Computed values

Compound	Space group	Functional	Remark	Result
La4Al	I4/m, no. 87	r2SCAN	-	energy above the convex hull 51 meV/atom; cohesive energy per atom 4.02 eV per atom; DOS(E_F) 1.09 per eV per atom; bare Sommerfeld coefficient 12.90 mJ/(mol K²); density 6.09 g/cc
Sr5Si3	I4/mcm, no. 140	r2SCAN	-	energy above the convex hull 2 meV/atom; cohesive energy per atom 3.35 eV per atom; DOS(E_F) 0.30 per eV per atom; bare Sommerfeld coefficient 5.60 mJ/(mol K²); density 3.36 g/cc
TbOsB4	Pbam, no. 55	r2SCAN	4f levels left out	energy above the convex hull 0.0 meV/atom; DOS(E_F) 0.13 per eV per atom; bare Sommerfeld coefficient 1.92 mJ/(mol K²); density 10.59 g/cc; SOC-corrected formation energy -0.634 eV per atom
CaNi4Ga2	P4_2/mnm, no. 136	r2SCAN	-	energy above the convex hull 54 meV/atom; cohesive energy per atom 4.11 eV per atom; DOS(E_F) 0.58 per eV per atom; bare Sommerfeld coefficient 9.52 mJ/(mol K²); density 7.01 g/cc
Y2RhB10	Pbam, no. 55	r2SCAN	-	energy above the convex hull 0.0 meV/atom; cohesive energy per atom 6.40 eV per atom; DOS(E_F) 0.15 per eV per atom; bare Sommerfeld coefficient 4.7 mJ/(mol K²); density 4.86 g/cc
Ag3ZnIn8	Pm-3m, no. 221	r2SCAN	-	energy above the convex hull 2 meV/atom; cohesive energy per atom 2.49 eV per atom; DOS(E_F) 0.34 per eV per atom; bare Sommerfeld coefficient 9.7 mJ/(mol K²); density 7.55 g/cc
CrNi2Ir	P4/mmm, no. 123	r2SCAN	-	energy above the convex hull 51 meV/atom; cohesive energy per atom 5.05 eV per atom; DOS(E_F) 1.00 per eV per atom; bare Sommerfeld coefficient 9.40 mJ/(mol K²); density 12.53 g/cc; SOC-corrected formation energy -0.077 eV per atom
MoGa5	P6_322, no. 182	r2SCAN	-	energy above the convex hull 112 meV/atom; cohesive energy per atom 3.34 eV per atom; DOS(E_F) 0.14 per eV per atom; bare Sommerfeld coefficient 1.92 mJ/(mol K²); density 7.90 g/cc